r2SCAN gives CaMg2Ir (Cmcm, no. 63) a ΔHf of -0.39 eV/atom.
MS-B86bl gives PtZnO2 (R-3m, no. 166) (remark: doubtful: it includes the strain energy of another functional's geometry) a ΔHf of -0.59 eV/atom.
PET-OMAD-S+D3(BJ) (machine-learned potential) predicts that Be2Hg2STe3 (Pmm2, no. 25) has a ΔHf of -0.22 eV/atom.
r2SCAN+rVV10 predicts that NbRuWTe6 (P-1) has a ΔHf of -0.33 eV/atom.
r2SCAN+U gives MgMn2O4 (magnesium manganite) (Imma, no. 74) a ΔHf of -2.31 eV/atom.
optPBE-vdW predicts that Y2Fe3Al (R-3m, no. 166) has a ΔHf of -0.22 eV/atom.
r2SCAN predicts that Mg2NbN3 (Fddd, no. 70) has a ΔHf of -1.22 eV/atom.
r2SCAN gives BaRhAl4Si2 (P4/mmm, no. 123) a ΔHf of -0.56 eV/atom.
r2SCAN+D3 gives rock-salt europium telluride a ΔHf of -1.98 eV/atom. Measurements on it find a formation enthalpy of -389.9 kJ/mol.
r2SCANh predicts that brookite TiO2 (Pbca) has a ΔHf of -3.36 eV/atom. In the lab, it shows a formation enthalpy of -3.254 eV/atom (brookite, 298 K).
r2SCAN+rVV10 gives Na7Al2Sb5 (P21/m) a ΔHf of -0.51 eV/atom.
PET-MAD-S 1.6 (machine-learned potential) gives ordered PbS0.75Te0.25 (Cmmm, no. 65) a ΔHf of -0.62 eV/atom.